Compound; Symmetry; Method; Result
scandium hafnium rhodium silicide ScHfRh4Si2; Amm2, #38; DFT (r2SCAN); ρλ figure of merit along the worst transport axis 31.4 ×10⁻¹⁶ Ω m²
CaMg6Ni6 intermetallic; Immm, #71; DFT (r2SCAN); ρλ figure of merit along the worst transport axis 16.8 ×10⁻¹⁶ Ω m²
molybdenum nickel phosphide MoNiP2; Pnma, #62; DFT (r2SCAN); ρλ figure of merit along the worst transport axis 40.1 ×10⁻¹⁶ Ω m²
Ca2AgZn4Al3 intermetallic; P-4m2, #115; DFT (r2SCAN); ρλ figure of merit along the worst transport axis 14.0 ×10⁻¹⁶ Ω m²
Ge13Si16P3; P1, #1; DFT (r2SCAN); ρλ figure of merit along the worst transport axis 86.8 ×10⁻¹⁶ Ω m²
barium lanthanum titanium oxide BaLaTi2O6; P4/mmm, #123; r2SCAN+U; "ρλ figure of merit along the worst transport axis 30.6 ×10⁻¹⁶ Ω m²; spin polarization of the current 100 %"
Mg2InSn2 intermetallic; P4/mbm, #127; DFT (r2SCAN); ρλ figure of merit along the worst transport axis 21.7 ×10⁻¹⁶ Ω m²
PrRu2Al10 intermetallic; Cmcm, #63; DFT (r2SCAN); ρλ figure of merit along the worst transport axis 46.8 ×10⁻¹⁶ Ω m²
Fe2Ni6Ga intermetallic; C2/m, #12; DFT (r2SCAN); "ρλ figure of merit along the worst transport axis 12.2 ×10⁻¹⁶ Ω m²; spin polarization of the current 85 %"
Sc6PtAg5; Immm; DFT (r2SCAN); ρλ figure of merit along the worst transport axis 17.3 ×10⁻¹⁶ Ω m²
Ti2ZnIn intermetallic; I4/mmm, #139; DFT (r2SCAN); ρλ figure of merit along the worst transport axis 53.8 ×10⁻¹⁶ Ω m²
ZrCoNi intermetallic; Imma, #74; DFT (r2SCAN); ρλ figure of merit along the worst transport axis 19.2 ×10⁻¹⁶ Ω m²